Formula	Space group	Case	Functional	Remark	Result	measured
monoclinic Ba₂LaNbO₆	C2/m	-	PBE	-	effective mass of electrons 0.84 m₀	-
hexagonal lithium chloride (LiCl)	P6₃mc	-	HSE06	-	calculated band gap 7.36 eV	LiCl (rock salt, Fm-3m): band gap = 9.4 eV (mostly low-temperature values)
wurtzite zinc telluride	-	P = 6 GPa	PBEsol	doubtful	direction-averaged lattice contribution to the thermal conductivity at 300 K 12.48 W/(m K); κL (⊥ c, 300 K) 12.19 W/(m K); average κL at 300 K (isotopically pure) 13.06 W/(m K)	ZnTe (F-43m) at ambient pressure: thermal conductivity = 18 W/(m K) (300 K, lattice part); ZnTe (cubic, F-43m) at ambient pressure: thermal conductivity = 0.18 W/(cm K) (300 K)
monoclinic lithium metaplumbate (Li₂PbO₃)	C2/c	-	HSE06	-	calculated band gap 2.29 eV	-
monoclinic W₂MoS₃Se₃	Cm	-	MACE-MPA-0+D3(BJ) (machine-learned potential)	-	ΔHf -0.78 eV per atom	-
cubic ScW₂	Fd3̄m	-	PBE	-	total magnetic moment per atom 0.00 μ_B/atom	-
trigonal Ti₂In	P3̄m1	-	r2SCAN	-	density ρ 6.24 g/cm³; signed distance to the hull of all other phases (positive above) 0 meV/atom; cohesive energy 4.14 eV per atom; electronic density of states at the Fermi level N(EF) 0.57 per eV per atom	-
rhombohedral lithium antimonate (LiSbO₃)	R3c	-	r2SCAN	-	εs 13.1	-
rhombohedral gadolinium monochloride (GdCl)	R3̄m	-	r2SCAN	-	calculated band gap 0.00 eV	-
trigonal RbW₃O₈	P3̄m1	-	r2SCAN	-	volume per atom 18.1 Å3/atom	-
LaCu2Ge2	I4/mmm	-	r2SCAN	-	density ρ 7.55 g/cm³; signed distance to the hull of all other phases (positive above) -58 meV/atom; cohesive energy 4.50 eV per atom; electronic density of states at the Fermi level N(EF) 0.29 per eV per atom	-
orthorhombic Na₂VBr₂Cl₂	Cmmm	-	r2SCAN+U+rVV10	-	largest atomic magnetic moment 2.52 μB; saturation magnetization 0.00 T; energy of the lowest non-ferromagnetic order relative to the ferromagnetic state -5 meV per magnetic atom	-
SrAcO2I	Cmcm	temperature: 300	self-consistent phonons (a learned potential corrected by r2SCAN, on DFT's structure as the potential relaxed it when warm)	-	lowest static mode wavenumber in the superlattice at 300 K from SCPH using an r2SCAN-corrected machine-learned force field 12 cm⁻¹; static frequency of the softest cell-doubling mode at 300 K (SCPH, r2SCAN-corrected potential) 18 cm⁻¹; static-limit frequency of the softest q = 0 optical phonon at 300 K from SCPH with a machine-learned force field corrected to r²SCAN 39 cm⁻¹; static ω of the lowest optical phonon at Γ (if polar, T = 300 K, SCPH, r²SCAN-corrected ML potential) 39 cm⁻¹; degree of anharmonicity at 300 K (SCPH, machine-learned potential corrected to r2SCAN) 0.22; volume at 300 K from SCPH with an r2SCAN-corrected machine-learned potential 26.41 Å3/atom	-
monoclinic vanadium monoxide (VO)	C2/m	-	a learned potential, which relaxed it where DFT didn't	-	volume after relaxation with a machine-learning potential only 9.77 Å3/atom; formation energy E_f from a purely MLIP-based relaxation -2.130 eV per atom; MLIP E_hull (MLIP-relaxed structure) 25 meV/atom	-
triclinic OsSi₄As₃P	P1	-	r2SCAN	-	ΔHf -0.24 eV per atom	-
TiNbZn6	Fm-3m	-	r2SCAN	-	calculated band gap 0.00 eV	-